Calculated properties

HfTaMn4 (space group P-3m1) by r2SCAN meta-GGA → energy above hull 7 meV/atom, cohesive energy 4.67 eV/atom, states at Fermi level 0.63 per eV per atom, unenhanced Sommerfeld coefficient 8.94 mJ/(mol K²), density 10.69 g/cm³, formation energy with spin-orbit coupling -0.137 eV/atom